Calculated properties

Formula & Space group & Theory & Result \\
\hline
monoclinic Ga$_{2}$Pd$_{8}$Se & C2/m, #12 & DFT (r2SCAN) & ρ × λ (worst axis) 25.1 ×10⁻¹⁶ Ω m² \\
monoclinic SnZn$_{2}$Sr$_{2}$ & C2/m, #12 & DFT (r2SCAN) & ρ × λ (worst axis) 82.5 ×10⁻¹⁶ Ω m² \\
Rh5Pt12Ag & C2/m & DFT (r2SCAN) & ρ × λ (worst axis) 10.8 ×10⁻¹⁶ Ω m²; charge-current spin polarization P$_{j}$ 33 % \\
Cu3TeS4 & Pmn21 & DFT (r2SCAN) & ρ × λ (worst axis) 38.3 ×10⁻¹⁶ Ω m² \\
hexagonal Rh$_{12}$Sr$_{2}$Ge$_{7}$ & P-6, #174 & DFT (r2SCAN) & ρ × λ (worst axis) 41.9 ×10⁻¹⁶ Ω m² \\
tetragonal AlZrSc$_{2}$ & I4/mmm, #139 & DFT (r2SCAN) & ρ × λ (worst axis) 24.8 ×10⁻¹⁶ Ω m² \\
monoclinic Ti$_{8}$CO$_{3}$ & C2/m, #12 & DFT (r2SCAN) & ρ × λ (worst axis) 23.6 ×10⁻¹⁶ Ω m² \\
monoclinic InAg$_{4}$Mg & C2/m, #12 & DFT (r2SCAN) & ρ × λ (worst axis) 11.2 ×10⁻¹⁶ Ω m² \\
orthorhombic Pt$_{2}$TiSc & Pmma, #51 & DFT (r2SCAN) & ρ × λ (worst axis) 22.8 ×10⁻¹⁶ Ω m² \\
orthorhombic AuV$_{12}$Si$_{3}$ & Pmmm, #47 & DFT (r2SCAN) & ρ × λ (worst axis) 21.8 ×10⁻¹⁶ Ω m² \\
HfTa2B4 & Immm & DFT (r2SCAN) & ρ × λ (worst axis) 27.1 ×10⁻¹⁶ Ω m² \\
tetragonal Pd$_{4}$Mo & I4/m, #87 & DFT (r2SCAN) & ρ × λ (worst axis) 10.9 ×10⁻¹⁶ Ω m² \\
rhombohedral Sn$_{2}$Cd$_{2}$BaNa$_{2}$ & R-3m, #166 & DFT (r2SCAN) & ρ × λ (worst axis) 145 ×10⁻¹⁶ Ω m² \\
GdCoC & P42/mmc & DFT (r2SCAN) & ρ × λ (worst axis) 39.2 ×10⁻¹⁶ Ω m² \\
tetragonal Al$_{2}$Ga$_{2}$Mg & I4/mmm, #139 & DFT (r2SCAN) & ρ × λ (worst axis) 21.1 ×10⁻¹⁶ Ω m² \\
hexagonal Ir$_{3}$Ti$_{2}$Hf$_{3}$ & P6$_{3}$/mcm, #193 & DFT (r2SCAN) & ρ × λ (worst axis) 26.4 ×10⁻¹⁶ Ω m² \\